Calculated properties

[r²SCAN] TiPd6Au (P4/mmm): density of states at the Fermi level = 0.66 per eV per atom
[r²SCAN+U] CeY3(BO3)4 (R32): density-of-states mass of conduction electrons = 23 m_e, effective DOS N_c (T = 300 K) = 2.8e+21 cm^-3, E(next same-spin CB) − E(lowest CB) = 0.03 eV, exchange splitting between the conduction band minima of the two spin channels = 0.88 eV, DOS effective mass m*_DOS (holes) = 27 m_e, effective density of states for holes at T = 300 K = 3.5e+21 cm^-3
[GGA-PBEsol] Mg2PtCu (Fm-3m): theoretical E_g = 0.00 eV
[LDA] Ca3ZnO4 (Cmmm), uniaxial strain ∥ [001]: -1.6%: E_strain = 1.648 meV atom⁻¹, applied uniaxial stress (σ > 0 for tension) = -2.743 GPa
[r²SCAN] S_Si at the Al(001)/Si(001) interface, areal density 1.69 × 10¹⁴ cm⁻² (remark: a lone dopant may differ; an idealized interface; this method failed its lab check): electron barrier height = 0.25 eV, hole barrier height = 0.53 eV
[HSE06] C9H14ClNO6 (C2/c): theoretical E_g = 4.40 eV
[r²SCAN] InAl6P7 (R3m): wavenumber of the lowest-lying optical phonon at the Brillouin zone centre (negative if imaginary) = 46.45 cm^-1, mean clamped-ion dielectric constant = 7.587, orientationally averaged refractive index in the long-wavelength limit = 2.755
[r²SCAN+rVV10] tetragonal NbPd3(112)/orthorhombic Si2N2O(100): shortest interatomic distance across the interface = 1.92 Å